Calculated properties

formula	space group	case	theory	remark	result	observed
ScHfGaGe3	Amm2	-	PBEsol	-	density 8.11 g/cm³; energy above competing phases 20 meV/atom; states at Fermi level 0.39 per eV per atom	-
Sr2MnNbO6	I4/m	-	r²SCAN+U	-	hydrostatic bulk modulus 156 GPa	-
CaCo4Ga8	I4/mmm	-	r2SCAN	-	states at the Fermi level 0.37 per eV per atom	-
Mg3Y	Pm-3m	-	PET-MAD-S 1.6 (machine-learned potential)	-	volume 26 Å³ per atom	-
Hf4TaW3Si4	I-42m	-0.75% biaxial strain in the (001) plane	PBEsol	-	lowest optical phonon at the zone centre (negative if imaginary) -31.72 cm⁻¹	-
CaFeSi2O6	C2/c	-	r²SCAN+U	-	density 3.64 g/cm³; energy above competing phases -8 meV/atom	density 3.55 g/cm³ (hedenbergite (monoclinic pyroxene))
CaAl2Ge2	P-3m1	-	HSE06 + spin-orbit coupling	-	undoped carriers of each sign (300 K) 4.3e+19 per cm³; undoped carriers of each sign (600 K) 6.9e+19 per cm³; undoped carriers of each sign (900 K) 1.1e+20 per cm³	-
orthorhombic CaGe2O5	-	Ge self-interstitial	HSE06	further charges may be stable	transition level above valence band (+4/+2) 2.68 eV; transition level below conduction band (+4/+2) 2.20 eV; transition level above valence band (+2/0) 3.54 eV; transition level below conduction band (+2/0) 1.34 eV	-
Mg6Cu2Ag	Immm	-	r2SCAN	-	mean Bader basin volume (Mg) 8.4 Å³; mean Bader basin volume (Cu) 36.3 Å³; mean Bader basin volume (Ag) 44.9 Å³	-
Sn15MoTe16	Im-3m	-	r²SCAN+rVV10	-	shear modulus 29 GPa; Young's modulus 72 GPa	-
Ba2YCu5S6	C2/m	conduction electrons	HSE06 + spin-orbit coupling	-	highest power factor over relaxation time (300 K) 6.3 ×10¹⁰ W/(m K² s); highest power factor over relaxation time (600 K) 13 ×10¹⁰ W/(m K² s); highest power factor over relaxation time (900 K) 23 ×10¹⁰ W/(m K² s)	-
ordered GaSe0.25S0.75	C2/m	2D sheet, 1-layer	r²SCAN+D3(BJ)	-	surface ionization energy 6.3 eV	-
LaYO3(110)/AlInN2(100) [wurtzite (11-20)] heterojunction	-	-	r²SCAN+rVV10 with HSE06 band edges	-	valence offset (film less substrate) -1.15 eV; conduction offset (film less substrate) 2.69 eV	-
SiO2(110) (I-42d)/GaF3(01-12) heterojunction, fit 2	-	-	r²SCAN+rVV10 with HSE06 band edges	-	valence offset (film less substrate) 1.77 eV; conduction offset (film less substrate) 1.83 eV	-
SrFe6Sb	C2/m	-	r2SCAN	-	formation energy -0.2 eV per atom	-
NaAgLiSb	P6_3mc	under biaxial strain of +1% in the (0001) plane	WC	-	lowest optical phonon at the zone centre (negative if imaginary) 46.34 cm⁻¹	-